DFT results

Li₇Ba₂Zn (space group #44) by DFT-PBEsol → unit cell volume (20 atoms) 537.0 Å³
TaCu₂Al (space group #225) by EAM (force field) → unit cell volume 228.2 Å³, number of formula units Z 4
TaS₂ (tantalum disulphide) (space group #166) by DFT (LDA) → unit cell volume (hexagonal axes) 325.3 Å³, number of formula units Z 6
vanadium(IV) oxide(R) by PET-OMat-S (machine-learned potential) (remark: doubtful: it relaxed to a cell whose proportions differ from the given one's by over 8%) → unit cell volume 61.81 Å³, number of atoms in the cell 6
Be₂Zn₂TeS₃ (space group #8) by SevenNet-0 (machine-learned potential) → unit cell volume 305.1 Å³, number of formula units Z 2
BeSiP₂ (space group #122) by PET-OMAD-S (machine-learned potential) → unit cell volume 263.9 Å³, number of atoms in the cell 16, volume per atom 16.49 Å³
CdInAlO4 (space group P4122) by DFT (r2SCAN) → unit cell volume 336.6 Å³, number of formula units Z 4
BaHfRhP₂ (space group #22) by DFT-PBEsol → unit cell volume 425.0 Å³, number of formula units Z 4
ZnTe (zinc telluride) (space group #156) by Stillinger-Weber (force field) → unit cell volume 454.2 Å³, number of atoms in the cell 16
Pt (space group Fm-3m) by DFT (LDA) → unit cell volume 59.06 Å³, number of atoms in the cell 4
Ti₄Pt₃CoSi₈ (space group #6) by DFT-PBE → unit cell volume (Z = 1) 244.4 Å³
TiW₂O₆ (space group #136) by DFT (r2SCAN) → unit cell volume 195.7 Å³, number of atoms in the cell 18
CsKIn₂Pb₂ (space group #99) by MACE-MPA-0 (machine-learned potential) → unit cell volume 236.1 Å³, number of formula units Z 1
CaCd₂S₃ (space group #12) by PET-OMat-S (machine-learned potential) → unit cell volume (Z = 4) 520.9 Å³
ScAlN₂ (space group #8) by PET-OMat-S+D3(BJ) (machine-learned potential) → unit cell volume 235.5 Å³, number of formula units Z 6
Na₃CrO₄ (space group #121) by r²SCAN+U → unit cell volume 232.8 Å³, number of atoms in the cell 16
LaIr2Sb2 (space group P4/nmm) by DFT (r2SCAN) → unit cell volume 218.9 Å³, number of atoms in the cell 10, volume per atom 21.89 Å³
Ti₃Zr (space group #187) by DFT (r2SCAN) → unit cell volume 75.37 Å³, number of atoms in the cell 4
CoPt₂Te₄ (space group #12) by r²SCAN+rVV10 → unit cell volume 312.2 Å³, number of atoms in the cell 14, volume per atom 22.30 Å³
Y₄NBr₂Cl₃ (space group #12) by DFT (r2SCAN) → unit cell volume 476.0 Å³, number of formula units Z 2, volume per atom 23.80 Å³
LaPtInGa₂ (space group #129) by DFT-PBEsol → unit cell volume (Z = 2) 210.4 Å³
Zn₂Si₂AsP₃ (space group #5) by DFT (r2SCAN) → unit cell volume (16 atoms) 312.0 Å³
Mo₃N₄ (space group #63) by DFT (r2SCAN) → unit cell volume (84 atoms) 898.0 Å³, volume per atom 10.69 Å³
germanium-III by Tersoff (force field) → unit cell volume 261.4 Å³, number of atoms in the cell 12
ScGe₂ (scandium digermanide) (space group #11) by DFT (r2SCAN) → unit cell volume 110.5 Å³, number of formula units Z 2
ZrW₂Cr₃N₆ (space group #149) by MACE-MPA-0 (machine-learned potential) → unit cell volume (12 atoms) 115.8 Å³
ThCr2Si2-type LaPd₂As₂ by DFT-PBE → unit cell volume (10 atoms) 199.1 Å³
Mo2S3Se (space group Pmn21) by PBE+D3(BJ) → unit cell volume 214.4 Å³, number of formula units Z 2
Ba₃PrInS₆ (space group #167) by r²SCAN+rVV10 → unit cell volume (hexagonal axes, 66 atoms) 1795 Å³
CuMnCrSe4 (space group Imma) by DFT (r2SCAN) → unit cell volume (28 atoms) 563.1 Å³
Ni₃Cu (space group #123) by hybrid DFT (HSE06) → unit cell volume (4 atoms) 44.40 Å³
Cs₂YZn₃F₁₂ (space group #166) by DFT (r2SCAN) → unit cell volume (hexagonal axes) 892.6 Å³, number of formula units Z 3